DFT results

| Compound | Symmetry | Case | Functional | Remark | Result |
|---|---|---|---|---|---|
| C9H10ClNO | P-1, triclinic | - | r²SCAN+rVV10 | - | electron mass (at 24° from the normal to the ac plane) 3.1 m_e; electron mass (at 13° from [01−1]) 6.1 m_e; electron mass (at 7° from the normal to the bc plane) 12 m_e |
| La1 Sb3 | Pm-3m, cubic | - | r²SCAN+rVV10 | - | bulk modulus 64 GPa |
| Ag3Sn2Si3P6 | I-43m | electrons | r²SCAN + spin-orbit coupling | The undoped crystal's own electrons and holes change the coefficient by 10 μV/K or more up to 10¹⁹ per cm³ at 600 K and up to 10²⁰ at 900 K, and the second set's often at heavier doping and lower temperature too. Those values hang on the gap, and on giving electrons and holes the same relaxation time. r2SCAN usually makes a gap too narrow. HSE06 gives these bands a gap of 0.49 eV | Seebeck coefficient at 600 K (doping 1e+18 per cm³) -64 μV/K; Seebeck coefficient at 600 K (doping 1e+19 per cm³) -212 μV/K; Seebeck coefficient at 600 K (doping 1e+20 per cm³) -217 μV/K; Seebeck coefficient at 600 K (doping 1e+21 per cm³) -93 μV/K |
| Ba3 Fe2 O9 Rh1 | P-3m1, trigonal | - | r²SCAN+U | - | bulk modulus 140 GPa |
| TmIn3(100) grown on LiAlSi(110) | - | - | r²SCAN+rVV10 | - | shortest distance across 2.73 Å; interface dipole -0.0648 eV |
| Hf6NbZn5 | Immm | - | r²SCAN | - | formation energy -0.19 eV/atom |
| SC16 gallium(III) arsenide | - | +3% [001] uniaxial strain | GGA-PBEsol | - | energy relative to the unstrained cell 5.922 meV/atom; uniaxial stress, positive in tension 3.081 GPa |
| Co3OF5 | Pmn21 | - | HSE | - | calculated band gap 2.67 eV |
| K4(CO3)2·3H2O | C2/c, monoclinic | - | r²SCAN + spin-orbit coupling | - | valence spin splitting 0.00 meV; valence spin splitting coefficient α 0.00 eV Å; conduction spin splitting 0.00 meV; conduction spin splitting coefficient α 0.00 eV Å |
| AgCuAl2S4 | I-42m | Ge substituting for Al, 1 in 8 | r²SCAN | - | lattice constant a 5.345 Å; lattice constant c 11.17 Å; mean distance from the doped site to its 4 nearest neighbours 2.422 Å; change in volume per atom 1.233 % |
| PbN2S2 | P212121 | - | DD-r²SCANH | - | calculated widest gap near the Fermi level 2.079 eV; calculated gap between filled and empty levels 2.079 eV |
| non-crystalline SiO2 | - | vanadium atom occupying a silicon site, averaged over sites | HSE | this method failed its lab check; a learned potential made the glass; HSE06 spreads holes too much in silica | effective correlation energy U (charge 0) 2.26 eV; effective correlation energy U (charge -1) 3.14 eV |